Computed values

Within DFT-PBEsol, orthorhombic Cu2O (cuprous oxide) in Cmcm is found to have a unit cell volume (12 atoms) of 153.4 Å³ and a volume per atom of 12.78 Å³.

Within r2SCAN+rVV10, triclinic Rb16Th8Se25 in P1 is found to have a unit cell volume of 1677 Å³ and a number of formula units Z of 1.

Within DFT-HSE06, α-tellurium dioxide in P4_12_12 is found to have a unit cell volume (Z = 4) of 184.3 Å³ and a volume per atom of 15.36 Å³.

Within DFT-HSE06, LiO in Pnma is found to have a unit cell volume (16 atoms) of 128.9 Å³.